r2SCAN+rVV10 predicts that amorphous Hf–Al–O (27 at.% Hf, 7.6 at.% Al and 65.4 at.% O) (remark: a learned potential made the glass) has an ε_∞ of 4.14 and a static relative permittivity of 18.2. r2SCAN gives crystalline Ti on amorphous HfSiO4 with 7 O/nm² between them (remark: a learned potential made the glass) a Φ_m of the separated electrode of 4.132 eV and an unrelaxed work of adhesion of 1.971 J/m². LDA (VWN) gives Na2BaSrBi2 (P-4m2, tetragonal) a computed VBM–CBM gap of 0.52 eV. r2SCAN predicts that FrCaBO3 (P2_13, cubic) has a F_vib including zero-point energy at 50 K of 76 meV/atom, a F_vib including zero-point energy at 100 K of 72 meV/atom, a F_vib including zero-point energy at 200 K of 57 meV/atom, a F_vib including zero-point energy at 298 K of 34 meV/atom, a F_vib including zero-point energy at 600 K of -69 meV/atom and a F_vib including zero-point energy at 1000 K of -259 meV/atom.